DD-RSH-CAM predicts that S vacancy in Se2S in C2 (remark: From another starting structure this defect rearranged the whole cell, so a lower form exists, its energies are upper limits, and its levels may be wrong) has a transition level above valence band (+1/0) of 0.68 eV, a transition level below conduction band (+1/0) of 1.58 eV, a transition level above valence band (0/-1) of 0.97 eV, a transition level below conduction band (0/-1) of 1.29 eV, a transition level above valence band (-1/-2) of 1.69 eV and a transition level below conduction band (-1/-2) of 0.57 eV.
r2SCAN meta-GGA gives Cu2AuSiSe4 in I-42m, #121 a shear modulus of 21.4 GPa, a Young's modulus of 58.5 GPa, a Poisson ratio of 0.37, a density of 6.39 g/cm³, a hydrostatic bulk modulus of 72.4 GPa and a universal anisotropy index of 1.3.
r2SCAN meta-GGA predicts that LaCoRuGe2 in I-4m2 has a wavelength (dip in reflectance) of 410 nm and a reflectance (dip in reflectance) of 37 %.
r2SCAN meta-GGA predicts that NaBa2Ag2 in P4/mbm has an electrons per atom (filled shells, Ba 5p) of 6.0, a band centre from the Fermi level (filled shells, Ba 5p) of -14.52 eV, an electrons per atom (filled shells, Ag 4d) of 9.9 and a band centre from the Fermi level (filled shells, Ag 4d) of -4.95 eV.
r2SCAN+rVV10 gives the (100) surface of Y4InS2 in Cmcm, #63 (Y4InS2-terminated, with Y4InS2 beneath) a tensile surface stress averaged over directions of 0.8 N/m.
r2SCAN+U gives TlV(SO4)2 in P-3, #147 an energy above hull of 0.0 meV/atom, a density of 4.37 g/cm³ and a formation energy with spin-orbit coupling of -1.764 eV/atom.
r2SCAN meta-GGA gives Y8P3S4 in C2/m a shear modulus of 57.7 GPa, a Young's modulus of 142 GPa, a Poisson ratio of 0.23, a density of 4.49 g/cm³, a hydrostatic bulk modulus of 88.4 GPa and a universal anisotropy index of 0.58.
r2SCAN meta-GGA predicts that ZrTi2Ga in P4/mmm has an absorption of a small sphere in water (400 to 700 nm) of 14 μm²/μm³ and an absorption of a small sphere in water (700 to 1350 nm) of 4.8 μm²/μm³.